Calculated properties

Within HSE06+SOC, mobile holes (h⁺) in InSbSe3 (Cmc21) is found to have a maximum S²σ/τ at 300 K for abs(S) ≥ 100 μV/K of 7.9 ×10¹⁰ W/(m K² s).

N-type conduction in chalcopyrite AlCuTe2 was studied in r2SCAN+SOC, where its maximum S²σ/τ at 300 K for abs(S) ≥ 100 μV/K equals 28 ×10¹⁰ W/(m K² s).

Within HSE06+SOC, mobile holes (h⁺) in GeSe2Zn (P3m1) is found to have a maximum power factor per unit relaxation time (PF/τ) at 300 K of 11 ×10¹⁰ W/(m K² s), a maximum power factor per unit relaxation time (PF/τ) at 600 K of 32 ×10¹⁰ W/(m K² s) and a maximum power factor per unit relaxation time (PF/τ) at 900 K of 56 ×10¹⁰ W/(m K² s).

Within r2SCAN+SOC, n-type conduction in BaF8MgZn2 (P-1) is found to have a maximum power factor per unit relaxation time (PF/τ) at 300 K of 3.1 ×10¹⁰ W/(m K² s), a maximum power factor per unit relaxation time (PF/τ) at 600 K of 8.6 ×10¹⁰ W/(m K² s) and a maximum power factor per unit relaxation time (PF/τ) at 900 K of 16 ×10¹⁰ W/(m K² s).

Within HSE06+SOC, mobile holes (h⁺) in NiRuSb2Zr2 (I-42d) is found to have a maximum power factor per unit relaxation time (PF/τ) at 300 K of 21 ×10¹⁰ W/(m K² s), a maximum power factor per unit relaxation time (PF/τ) at 600 K of 53 ×10¹⁰ W/(m K² s) and a maximum power factor per unit relaxation time (PF/τ) at 900 K of 76 ×10¹⁰ W/(m K² s).

Within r2SCAN+SOC, n-type conduction in AgF6Ta (P-31c) (remark: The electrons are so heavy that they may hop rather than move in bands, which the calculation assumes) is found to have a maximum power factor per unit relaxation time (PF/τ) at 300 K of 7.0 ×10¹⁰ W/(m K² s), a maximum power factor per unit relaxation time (PF/τ) at 600 K of 6.7 ×10¹⁰ W/(m K² s) and a maximum power factor per unit relaxation time (PF/τ) at 900 K of 5.4 ×10¹⁰ W/(m K² s).

Within HSE06+SOC, n-type conduction in GeIn2S4 (C2/m) is found to have a maximum power factor per unit relaxation time (PF/τ) at 300 K of 10 ×10¹⁰ W/(m K² s), a maximum power factor per unit relaxation time (PF/τ) at 600 K of 29 ×10¹⁰ W/(m K² s) and a maximum power factor per unit relaxation time (PF/τ) at 900 K of 49 ×10¹⁰ W/(m K² s).

Mobile holes (h⁺) in Nb2O7Sn2 (C2/m) was studied in r2SCAN+SOC, where its maximum power factor per unit relaxation time (PF/τ) at 300 K equals 6.6 ×10¹⁰ W/(m K² s), its maximum power factor per unit relaxation time (PF/τ) at 600 K equals 17 ×10¹⁰ W/(m K² s) and its maximum power factor per unit relaxation time (PF/τ) at 900 K equals 30 ×10¹⁰ W/(m K² s).

Mobile holes (h⁺) in Ba2CaSe4Sn (P2/m) was studied in HSE06+SOC, where its maximum power factor per unit relaxation time (PF/τ) at 300 K equals 20 ×10¹⁰ W/(m K² s), its maximum power factor per unit relaxation time (PF/τ) at 600 K equals 39 ×10¹⁰ W/(m K² s) and its maximum power factor per unit relaxation time (PF/τ) at 900 K equals 45 ×10¹⁰ W/(m K² s).

Mobile holes (h⁺) in ilmenite-type O3SnZn (R-3) was studied in r2SCAN+SOC, where its maximum power factor per unit relaxation time (PF/τ) at 300 K equals 32 ×10¹⁰ W/(m K² s), its maximum power factor per unit relaxation time (PF/τ) at 600 K equals 42 ×10¹⁰ W/(m K² s) and its maximum power factor per unit relaxation time (PF/τ) at 900 K equals 43 ×10¹⁰ W/(m K² s).

N-type conduction in tetragonal O3PbTi (P4mm) was studied in r2SCAN+SOC, where its maximum power factor per unit relaxation time (PF/τ) at 300 K equals 13 ×10¹⁰ W/(m K² s), its maximum power factor per unit relaxation time (PF/τ) at 600 K equals 23 ×10¹⁰ W/(m K² s) and its maximum power factor per unit relaxation time (PF/τ) at 900 K equals 33 ×10¹⁰ W/(m K² s).

Within r2SCAN+SOC, electrons in Cd2OS (I-42d) (remark: The undoped crystal's own electrons and holes change the coefficient by 10 μV/K or more up to 10¹⁸ per cm³ at 900 K, and the second set's often at heavier doping and lower temperature too. Those values hang on the gap, and on giving electrons and holes the same relaxation time. r2SCAN usually makes a gap too narrow. HSE06 gives these bands a gap of 1.33 eV) is found to have a maximum power factor per unit relaxation time (PF/τ) at 300 K of 1.3 ×10¹⁰ W/(m K² s), a maximum power factor per unit relaxation time (PF/τ) at 600 K of 3.6 ×10¹⁰ W/(m K² s) and a maximum power factor per unit relaxation time (PF/τ) at 900 K of 6.6 ×10¹⁰ W/(m K² s).

Within r2SCAN+SOC, electrons in SrCaSn2O6 (Pmn21) is found to have a maximum power factor per unit relaxation time (PF/τ) at 300 K of 2.6 ×10¹⁰ W/(m K² s), a maximum power factor per unit relaxation time (PF/τ) at 600 K of 7.3 ×10¹⁰ W/(m K² s) and a maximum power factor per unit relaxation time (PF/τ) at 900 K of 13 ×10¹⁰ W/(m K² s).

Holes in TaSbF10 (P-1) was studied in r2SCAN+SOC (remark: The holes are so heavy that they may hop rather than move in bands, which the calculation assumes), where its maximum power factor per unit relaxation time (PF/τ) at 300 K equals 3.9 ×10¹⁰ W/(m K² s), its maximum power factor per unit relaxation time (PF/τ) at 600 K equals 5.4 ×10¹⁰ W/(m K² s) and its maximum power factor per unit relaxation time (PF/τ) at 900 K equals 5.6 ×10¹⁰ W/(m K² s).

Within HSE06, electrons in Pr2Ti2O5S2 (I4/mmm) is found to have a maximum power factor per unit relaxation time (PF/τ) at 300 K of 9.4 ×10¹⁰ W/(m K² s), a maximum power factor per unit relaxation time (PF/τ) at 600 K of 19 ×10¹⁰ W/(m K² s) and a maximum power factor per unit relaxation time (PF/τ) at 900 K of 27 ×10¹⁰ W/(m K² s).

Within HSE06+SOC, n-type conduction in antifluorite GeMg2 (Fm-3m) is found to have a maximum power factor per unit relaxation time (PF/τ) at 300 K of 7.6 ×10¹⁰ W/(m K² s), a maximum power factor per unit relaxation time (PF/τ) at 600 K of 32 ×10¹⁰ W/(m K² s) and a maximum power factor per unit relaxation time (PF/τ) at 900 K of 70 ×10¹⁰ W/(m K² s).

Within r2SCAN+SOC, mobile holes (h⁺) in thortveitite-type Ge2In2O7 is found to have a maximum power factor per unit relaxation time (PF/τ) at 300 K of 14 ×10¹⁰ W/(m K² s), a maximum power factor per unit relaxation time (PF/τ) at 600 K of 23 ×10¹⁰ W/(m K² s) and a maximum power factor per unit relaxation time (PF/τ) at 900 K of 26 ×10¹⁰ W/(m K² s).

Within r2SCAN+SOC, mobile holes (h⁺) in N2NbY (P63/mmc) (remark: The undoped crystal's own electrons and holes change the coefficient by 10 μV/K or more up to 10¹⁸ per cm³ at 300 K, up to 10¹⁹ at 600 K and up to 10²⁰ at 900 K, and the second set's often at heavier doping and lower temperature too. Those values hang on the gap, and on giving electrons and holes the same relaxation time. r2SCAN usually makes a gap too narrow. HSE06 gives these bands a gap of 0.35 eV) is found to have a maximum S²σ/τ at 600 K for abs(S) ≥ 100 μV/K of 6.1 ×10¹⁰ W/(m K² s) and a maximum S²σ/τ at 900 K for abs(S) ≥ 100 μV/K of 8.8 ×10¹⁰ W/(m K² s).

N-type conduction in Al3LiN4Sr (P-1) was studied in r2SCAN+SOC, where its maximum S²σ/τ at 300 K for abs(S) ≥ 100 μV/K equals 11 ×10¹⁰ W/(m K² s).

Within HSE06+SOC, n-type conduction in CdSTe4Zn4 (Imm2) is found to have a maximum S²σ/τ at 600 K for abs(S) ≥ 100 μV/K of 3.9 ×10¹⁰ W/(m K² s) and a maximum S²σ/τ at 900 K for abs(S) ≥ 100 μV/K of 7.5 ×10¹⁰ W/(m K² s).

Mobile holes (h⁺) in FKNb2O6Sr (Immm) was studied in r2SCAN+SOC, where its maximum power factor per unit relaxation time (PF/τ) at 300 K equals 9.0 ×10¹⁰ W/(m K² s), its maximum power factor per unit relaxation time (PF/τ) at 600 K equals 21 ×10¹⁰ W/(m K² s) and its maximum power factor per unit relaxation time (PF/τ) at 900 K equals 32 ×10¹⁰ W/(m K² s).

Within r2SCAN+SOC, electrons in Cu9SbAs2S12 (I-42m) (remark: The undoped crystal's own electrons and holes change the coefficient by 10 μV/K or more up to 10²⁰ per cm³ at 300 K, up to 10²⁰ at 600 K and up to 10²¹ at 900 K, and the second set's often at heavier doping and lower temperature too. Those values, of which some even have their sign reversed, hang on the overlap, and on giving electrons and holes the same relaxation time. r2SCAN can close a real gap. HSE06 gives these bands a gap of 0.62 eV) is found to have a maximum power factor per unit relaxation time (PF/τ) at 300 K of 3.1 ×10¹⁰ W/(m K² s), a maximum power factor per unit relaxation time (PF/τ) at 600 K of 11 ×10¹⁰ W/(m K² s) and a maximum power factor per unit relaxation time (PF/τ) at 900 K of 17 ×10¹⁰ W/(m K² s).

Mobile holes (h⁺) in Ca3Ga5 (Cmcm) was studied in r2SCAN+SOC (remark: The undoped crystal's own electrons and holes change the coefficient by 10 μV/K or more up to 10²¹ per cm³ at 300 K, up to 10²¹ at 600 K and up to 10²¹ at 900 K, and the second set's often at heavier doping and lower temperature too. Those values hang on the overlap, and on giving electrons and holes the same relaxation time. r2SCAN can close a real gap. HSE06 gives these bands no gap), where its maximum power factor per unit relaxation time (PF/τ) at 900 K equals 6.6 ×10¹⁰ W/(m K² s).

Electrons in Cu3AsS4 (I-42m) was studied in r2SCAN+SOC (remark: The undoped crystal's own electrons and holes change the coefficient by 10 μV/K or more up to 10¹⁹ per cm³ at 300 K, up to 10²⁰ at 600 K and up to 10²⁰ at 900 K, and the second set's often at heavier doping and lower temperature too. Those values, of which some even have their sign reversed, hang on the overlap, and on giving electrons and holes the same relaxation time. r2SCAN can close a real gap. HSE06 gives these bands a gap of 0.72 eV), where its maximum power factor per unit relaxation time (PF/τ) at 300 K equals 4.6 ×10¹⁰ W/(m K² s), its maximum power factor per unit relaxation time (PF/τ) at 600 K equals 12 ×10¹⁰ W/(m K² s) and its maximum power factor per unit relaxation time (PF/τ) at 900 K equals 20 ×10¹⁰ W/(m K² s).